Computed values

HSE06 with spin–orbit coupling predicts that electrons in PbRb2Cl6 (space group Fm-3m) has a Seebeck coefficient at 900 K (doping 1e+18 per cm³) of -525 μV/K, a Seebeck coefficient at 900 K (doping 1e+19 per cm³) of -329 μV/K and a Seebeck coefficient at 900 K (doping 1e+20 per cm³) of -150 μV/K.

HSE06 gives Cu2CdGeS2Te2 (space group Ama2) (remark: doubtful) a theoretical band gap of 0.37 eV.

r2SCAN gives Cr4S5 (space group Cmc21) a volume of 16.8 Å³/atom.

Boltzmann equation in r²SCAN predicts that Zr3GeO8 (space group I-42m) has a share of the lattice thermal conductivity that is tunnelling between modes at 300 K by the Boltzmann equation in r2SCAN of 11.00 %, a ratio of the best direction's lattice thermal conductivity to the worst's at 300 K by the Boltzmann equation in r2SCAN of 1.27, a lattice thermal conductivity in its worst direction at 300 K by the Boltzmann equation in r2SCAN of 3.88 W/(m K), a mean width of the phonons, as a share of their frequency, at 300 K by the Boltzmann equation in r2SCAN of 2.30 %, a mean lattice thermal conductivity at 300 K by the Boltzmann equation in r2SCAN of 4.57 W/(m K) and a mean lattice thermal conductivity in r2SCAN at 300 K in grains of 20 nm of 2.87 W/(m K).

r2SCAN gives Ga4InNAs4 (space group R3m) a lattice constant a of 3.918 Å, a lattice constant c of 47.85 Å, a density of 5.541 g/cm³ and a mean distance to the nearest neighbour of 2.316 Å.

HSE06 with spin–orbit coupling gives electrons in SnCa3Te4 (space group P4/mmm) a Seebeck coefficient at 600 K (doping 1e+18 per cm³) of -486 μV/K, a Seebeck coefficient at 600 K (doping 1e+19 per cm³) of -292 μV/K and a Seebeck coefficient at 600 K (doping 1e+20 per cm³) of -138 μV/K.

r2SCAN gives Y10Ga3As3 (space group P-62m) a plasma frequency of 1.39 eV, a rms Fermi velocity of 2.15 ×10⁵ m/s, a resistivity times mean free path of 60.7 ×10⁻¹⁶ Ω m², a lowest plasma frequency of 1.17 eV, a highest plasma frequency of 1.49 eV and a resistivity times mean free path along best axis of 58.6 ×10⁻¹⁶ Ω m².

r2SCAN gives CaTiB2O6 (space group R-3) an electronic permittivity of 3.81, an ionic permittivity of 10.6, a refractive index of 1.95, a birefringence of 0.217, a reflectance below the gap of 0.104 and an electronic polarisability of 12.1 Å³ per formula unit.

r²SCAN with spin–orbit coupling gives electrons in Ba3GeO4 (space group Pmn21) a Seebeck coefficient at 600 K (doping 1e+18 per cm³) of -701 μV/K, a Seebeck coefficient at 600 K (doping 1e+19 per cm³) of -503 μV/K, a Seebeck coefficient at 600 K (doping 1e+20 per cm³) of -309 μV/K and a Seebeck coefficient at 600 K (doping 1e+21 per cm³) of -141 μV/K.

r2SCAN predicts that the (112) Ga3InPd4La2 surface (space group P-4m2) (terminated by Ga over Pd) has a tensile surface stress averaged over directions of 0.8 N/m.

r²SCAN+rVV10 predicts that HgFr4As2 (space group R-3m) has a formation energy of -0.52 eV/atom.

r2SCAN gives Mn2MgS4 (space group Imma) a hole mass (along a) of 0.69 m_e, a hole mass (along b) of 0.70 m_e and a hole mass (along c) of 34 m_e.

r²SCAN with HSE06 band edges gives the N_O defect in IrY3O6 (space group R-3) (site 18f at 0.03 0.2 0.89) (remark: further charges may be stable) a unpaired electrons (charge 0) of 1 and a unpaired electrons (charge -1) of 0.00.

r2SCAN gives the (10-10) CdCuPr surface (space group P-62m) (terminated by half a plane of Cd over CdCuPr) a work function of 3.53 eV.

HSE06 gives Ga4InPAs4 (space group R3m) (-0.75% biaxial strain in the (0001) plane) a lowest optical phonon at the zone centre (negative if imaginary) of 40.90 cm⁻¹.

r²SCAN+rVV10 gives a random alloy of Hf0.63Zr0.37Se2 (space group P-3m1) a mixing energy of 0.4 meV/atom, an interaction parameter of 0.005 eV per shared site, a density of 6.64 g/cm³ and a volume above Vegard's law of 0.0 %.

LDA predicts that a (11-20) film of Pt7Ni2 (about 7 Å thick ({211} on the underlying cubic axes), with Ir for the outermost Pt) has a theoretical band gap of 0.00 eV.

r²SCAN with spin–orbit coupling predicts that holes in LaAsTe (space group Pnma) (remark: The undoped crystal's own electrons and holes change the coefficient by 10 μV/K or more up to 10¹⁸ per cm³ at 300 K, up to 10¹⁹ at 600 K and up to 10²⁰ at 900 K, and the second set's often at heavier doping and lower temperature too. Those values hang on the gap, and on giving electrons and holes the same relaxation time. r2SCAN usually makes a gap too narrow. HSE06 gives these bands a gap of 0.39 eV) has a Seebeck coefficient at 900 K (doping 1e+18 per cm³) of 0 μV/K, a Seebeck coefficient at 900 K (doping 1e+19 per cm³) of 44 μV/K, a Seebeck coefficient at 900 K (doping 1e+20 per cm³) of 196 μV/K and a Seebeck coefficient at 900 K (doping 1e+21 per cm³) of 72 μV/K.

r²SCAN, for the best-conducting or the mean polarisation predicts that Li3Ge (space group P63/mcm) has an energy of the lowest plasmon for the best-conducting or the mean polarisation of 3.57 eV.

r2SCAN gives Cu3Ba (space group Pmmn) an electrons per atom (filled shells, Ba 5p) of 6.0, a band centre from the Fermi level (filled shells, Ba 5p) of -14.16 eV, an electrons per atom (filled shells, Cu 3d) of 9.8 and a band centre from the Fermi level (filled shells, Cu 3d) of -3.03 eV.

r2SCAN predicts that Y2ScAu (space group Imm2) has a states at Fermi level with spin-orbit coupling of 0.80 per eV per atom.

r²SCAN+rVV10 predicts that PdMgEu (space group Pnma) has a bulk modulus of 56 GPa.

r²SCAN with HSE06's shift predicts that amorphous Ge0.28As0.22Sb0.05Se0.45 (remark: a learned potential made the glass) has a refractive index at 1550 nm of 3.213.

r²SCAN+rVV10 shifted to the HSE06 gap predicts that Rb3ScS3 (space group C2/m) has a refractive index at 589 nm (at 30° from c) of 1.87, a refractive index at 589 nm (along b) of 1.94 and a refractive index at 589 nm (at 42° from a) of 1.96.

r²SCAN with spin–orbit coupling gives electrons in SnZnCa (space group P63/mmc) (remark: The undoped crystal's own electrons and holes change the coefficient by 10 μV/K or more up to 10²¹ per cm³ at 300 K, up to 10²¹ at 600 K and up to 10²¹ at 900 K, and the second set's often at heavier doping and lower temperature too. Those values hang on the overlap, and on giving electrons and holes the same relaxation time. r2SCAN can close a real gap. HSE06 gives these bands no gap) a Seebeck coefficient at 900 K (doping 1e+18 per cm³) of -57 μV/K, a Seebeck coefficient at 900 K (doping 1e+19 per cm³) of -58 μV/K, a Seebeck coefficient at 900 K (doping 1e+20 per cm³) of -68 μV/K and a Seebeck coefficient at 900 K (doping 1e+21 per cm³) of -95 μV/K.

r2SCAN gives Sn2CdMgRb4 (space group C2/m) an energy above hull of 0.0 meV/atom, a cohesive energy of 1.79 eV/atom, a density of 3.50 g/cm³ and a formation energy with spin-orbit coupling of -0.259 eV/atom.

r²SCAN+rVV10 predicts that PaCdCl6 (space group R-3) has an energy above hull of 35 meV/atom, a cohesive energy of 3.94 eV/atom, a density of 4.25 g/cm³ and a formation energy with spin-orbit coupling of -1.934 eV/atom.

r²SCAN+U predicts that VAlK6O6 (space group Cm) (remark: the magnetic order is undecided) has a net magnetic moment of 0.14 μB/atom.

r²SCAN50 predicts that InIrTaLi (space group F-43m) has a theoretical smallest direct gap of 4.051 eV.

PBEsol gives the Er_Lu defect in fergusonite NbLuO4 (space group C2/c) (1 in 4) a lattice constant a of 6.953 Å, a lattice constant b of 10.79 Å, a lattice constant c of 5.030 Å, a mean distance from the doped site to its 8 nearest neighbours of 2.324 Å and a change in volume per atom of 0.476 %.

r2SCAN gives Rh5TiZr2 (space group Pbam) a colour CIELAB (L*) of 77, a colour CIELAB (a*) of 0.00, a colour CIELAB (b*) of 2 and a colour CIELAB (C*) of 2.

r²SCAN+U gives Sr3NiTc2O9 (space group P-3m1) a mean Bader charge (Sr) of 1.65 e, a mean Bader charge (Ni) of 1.40 e, a mean Bader charge (Tc) of 2.31 e and a mean Bader charge (O) of -1.22 e.